Computed values

Calculations on Y3MnInS7 (P6_3, No. 173) with r2SCAN yield a stiffness coefficient c11 of 98.6 GPa, a stiffness coefficient c12 of 29.6 GPa, a stiffness coefficient c13 of 36.1 GPa, a stiffness coefficient c33 of 104 GPa and a stiffness coefficient c44 of 32.9 GPa.

Calculations on Al6As5Se (C2/m, No. 12) with SOGGA yield a formation energy of -0.29 eV per atom.

Calculations on Mg2Ga10B3N3P12 (P1, No. 1) (close dopant pair) with HSE06 (remark: doubtful) yield a net magnetic moment of the simulation cell (spin only) of 0.000 μ_B.

With r2SCAN+rVV10, we obtain for a Mn3Ga(112)/Mg2PN3(100) junction a shortest interfacial contact distance of 2.08 Å and an interfacial dipole energy of 2.40 eV.